* SnCs3Cl7 (P4/mbm, #127): r2SCAN+rVV10 electrons per atom (filled shells, Cs 5p) 6.0, band centre from the valence band top (filled shells, Cs 5p) -6.38 eV, electrons per atom (filled shells, Sn 5s) 1.0, band centre from the valence band top (filled shells, Sn 5s) -8.48 eV, electrons per atom (filled shells, Sn 5p) 1.8, electrons per atom (filled shells, Cl 3p) 5.6
* cubic K2SnCl6(111)/hexagonal InGaO3(0001) heterostructure: r2SCAN+rVV10 with HSE06 band edges valence offset (film less substrate) -0.19 eV, conduction offset (film less substrate) 0.21 eV
* SrCaO4 (C2/m), (010) surface, 7.1 Å film: DFT-HSE06 theoretical band gap 3.64 eV
* La2PdPtCu (P21/m): DFT-r2SCAN theoretical band gap with spin-orbit coupling 0.00 eV
* C4H12N2S2Zn (C2/c, #15): r2SCAN+rVV10 bulk modulus 12 GPa
* Ba2AlNbO6 (Fm-3m), +1% biaxial strain in the (111) plane: HSE06+BSE binding energy of the lowest direct exciton 0.757 eV, refractive index at 589 nm with excitons 2.253
* Au2Zr3Hf (P4mm, #99): DFT-r2SCAN shear modulus 51.0 GPa, Young's modulus 135 GPa, Poisson ratio 0.33, density 11.2 g/cm³, hydrostatic bulk modulus 130 GPa, universal anisotropy index 0.65
* hexagonal BeO(10-10)/monoclinic VS4(11-1) heterostructure: r2SCAN+rVV10 with HSE06 band edges valence offset (film less substrate) -2.91 eV, conduction offset (film less substrate) 5.12 eV
* RbNaTe (F-43m, #216): DFT-PBEsol Poisson's ratio (Hill average) 0.400, longitudinal speed of sound in a polycrystal 2.509 km/s
* Ca2Pd2Au5In (P4/mbm): DFT-r2SCAN states at Fermi level with spin-orbit coupling 0.30 per eV per atom
* Ru7Sr2B8 (P4_2/m, #84): DFT-r2SCAN states at the Fermi level 0.28 per eV per atom
* MgScGaO4 (Imma), Sc on Ga's site, in the growth that favours it most: r2SCAN with HSE06 band edges formation energy with Fermi level at valence band top (charge 0) 0.29 eV